DFT results

Q: What does DFT-r2SCAN give for tetragonal Ra2CaCu2HgO6 [No. 123]?
A: The energy offset ΔE to the next same-spin valence band is 0.00 eV.

Q: What does rVV10 give for trigonal Pt2TeS3 [No. 164]?
A: The elastic constant C33 is 31.86 GPa, the elastic constant C44 is 22.60 GPa, the highest zone-center phonon frequency of the computed cell is 313.7 cm-1 and the Hill-averaged Poisson ratio is 0.252.

Task: estimate the DFT-r2SCAN result for orthorhombic Mg3PtZn [No. 59].
Answer: unscreened Drude plasma frequency ħω_p 6.65 eV, smallest eigenvalue of the unscreened plasma frequency tensor 6.28 eV, energy of the lowest plasmon mode 11.40 eV, LSPR quality factor −ε′/ε″ (λ = 633 nm) 1.3, solar absorptance at zero transmittance 23 % and T_vis of a 10 nm film 31 %

Task: estimate the MACE-MPA-0 (machine-learned potential) result for Ta5Ti3C4 [Cm] (remark: doubtful: the cell is unstable against strain in DFT).
Answer: bulk modulus B 220 GPa